Q: What does r2SCAN+rVV10 give for C4H6N7NaO2 (P2_1/c)?
A: The electron effective mass along the b axis is 6.2 m_e, the out-of-plane (⊥ ab) electron effective mass m* is 6.6 m_e and the a-axis electron effective mass is 22 m_e.

Task: estimate the r2SCAN+rVV10 result for C4H5N3O2 (P2_1/c).
Answer: effective electron mass at 6° to the a direction 1.1 m_e, effective electron mass at 6° to the ab-plane normal 10 m_e and electron effective mass along the b axis 18 m_e

Q: What does r2SCAN give for BIBO (BiB3O6)?
A: The out-of-plane (⊥ ab) electron effective mass m* is 0.61 m_e, the a-axis electron effective mass is 1.1 m_e and the electron effective mass along the b axis is 1.2 m_e.

Q: What does r2SCAN give for BaRuVO6 (P312)?
A: The ab-plane effective electron mass is 1.9 m_e and the electron effective mass along [001] is 35 m_e.

Q: What does r2SCAN+rVV10 give for Rb2OsCl4F2 (I4/mmm)?
A: The ab-plane effective electron mass is 30 m_e.

Q: What does r2SCAN give for ErYCu2O4 (P-3m1)?
A: The ab-plane effective electron mass is 0.82 m_e and the electron effective mass along [001] is 0.81 m_e.

Task: estimate the r2SCAN+rVV10 result for CdI (P-3m1).
Answer: ab-plane effective electron mass 0.25 m_e and electron effective mass along [001] 0.20 m_e

Task: estimate the r2SCAN+rVV10 result for RbYMgBr6 (P-31c).
Answer: ab-plane effective electron mass 2.3 m_e and electron effective mass along [001] 13 m_e

Task: estimate the r2SCAN+U result for Fe2InSnO6 (P1).
Answer: electron effective mass at 18° from [101] 0.32 m_e and electron mass transverse to that direction 0.34 m_e

Q: What does r2SCAN give for Li8Sb2S (Immm)?
A: The electron effective mass along [001] is 0.28 m_e, the a-axis electron effective mass is 0.50 m_e and the electron effective mass along the b axis is 0.79 m_e.

Q: What does r2SCAN+rVV10 give for Hg3CdS4 (I-42m)?
A: The ab-plane effective electron mass is 0.042 m_e and the electron effective mass along [001] is 0.042 m_e.

Task: estimate the r2SCAN+U result for GaCrF5 (C2/c).
Answer: electron effective mass in a direction tilted 19 degrees from the c axis 1.4 m_e, electron effective mass along the b axis 1.5 m_e and m_e* (19° from a*) 1.6 m_e

Q: What does r2SCAN give for K2Te2O7 (Imma)?
A: The electron effective mass along the b axis is 0.46 m_e, the electron effective mass along [001] is 0.53 m_e and the a-axis electron effective mass is 0.54 m_e.

Task: estimate the r2SCAN+rVV10 result for C24H44N2O4 (P-1).
Answer: a-axis electron effective mass 2.8 m_e

Q: What does r2SCAN+rVV10 give for Rb2NaP (P63/mmc)?
A: The ab-plane effective electron mass is 0.17 m_e and the electron effective mass along [001] is 0.21 m_e.

Task: estimate the r2SCAN+rVV10 result for C18H16ClN2OP (P-1).
Answer: electron effective mass at 11° from [110] 6.5 m_e, electron effective mass at 11° from [1−10] 22 m_e and effective electron mass at 13° to the ab-plane normal 23 m_e

Task: estimate the r2SCAN result for SrNiOS (P4/nmm).
Answer: ab-plane effective electron mass 4.6 m_e and electron effective mass along [001] 0.70 m_e

Task: estimate the r2SCAN result for CaBeF4 (I41/amd).
Answer: ab-plane effective electron mass 0.59 m_e and electron effective mass along [001] 0.64 m_e

Task: estimate the r2SCAN+rVV10 result for Cs4SmTb3Se8 (R-3m).
Answer: ab-plane effective electron mass 0.43 m_e and electron effective mass along [001] 0.57 m_e

Q: What does r2SCAN+rVV10 give for CsLuMnSe3 (Cmcm)?
A: The electron effective mass along [001] is 1.3 m_e, the a-axis electron effective mass is 2.0 m_e and the electron effective mass along the b axis is 22 m_e.

Q: What does r2SCAN+rVV10 give for Ge(BF4)2 (C2/m)?
A: The electron effective mass along the b axis is 1.6 m_e, the electron effective mass in a direction tilted 4 degrees from the c axis is 1.9 m_e and the m_e* (4° from a*) is 4.2 m_e.

Task: estimate the r2SCAN+rVV10 result for C11H13Cl2N3OPt (P-1).
Answer: electron effective mass at 10° from [101] 3.9 m_e, electron effective mass at 7° from [10−1] 4.9 m_e and electron effective mass at 7° from the normal to the ac plane 40 m_e

Q: What does r2SCAN give for La2(CN2)NI (Cmmm)?
A: The electron effective mass along [001] is 0.76 m_e, the electron effective mass along the b axis is 0.85 m_e and the a-axis electron effective mass is 1.2 m_e.

Task: estimate the r2SCAN result for Li3Pm2YS6 (C2/m).
Answer: electron effective mass along the b axis 0.46 m_e, a-axis electron effective mass 0.46 m_e and out-of-plane (⊥ ab) electron effective mass m* 0.54 m_e

Task: estimate the r2SCAN result for SrAg2SiSeS3 (P1).
Answer: electron effective mass at 2° from [110] 0.20 m_e, electron effective mass at 5° from [011] 0.29 m_e and electron effective mass at 6° from [101] 0.45 m_e

Task: estimate the r2SCAN+rVV10 result for CePuH2Cl4 (P-6m2).
Answer: ab-plane effective electron mass 39 m_e

Task: estimate the r2SCAN result for Pr2ZnGeO6 (R-3).
Answer: ab-plane effective electron mass 0.60 m_e and electron effective mass along [001] 0.41 m_e

Task: estimate the r2SCAN result for Na2SrNpF8 (I-4m2).
Answer: ab-plane effective electron mass 44 m_e

Task: estimate the r2SCAN result for Ca4SeS3 (P4/mmm).
Answer: ab-plane effective electron mass 0.42 m_e and electron effective mass along [001] 0.44 m_e

Task: estimate the r2SCAN+U result for Na2FeSnO4 (P2/m).
Answer: electron effective mass along the b axis 0.39 m_e, electron effective mass in a direction tilted 17 degrees from the c axis 0.43 m_e and m_e* (17° from a*) 0.48 m_e

Q: What does r2SCAN+U give for CoSn2O5 (Cmcm)?
A: The electron effective mass along [001] is 0.28 m_e, the a-axis electron effective mass is 0.29 m_e and the electron effective mass along the b axis is 0.31 m_e.

Task: estimate the r2SCAN+rVV10 result for CsMgSbCl6 (P312).
Answer: ab-plane effective electron mass 1.7 m_e and electron effective mass along [001] 4.0 m_e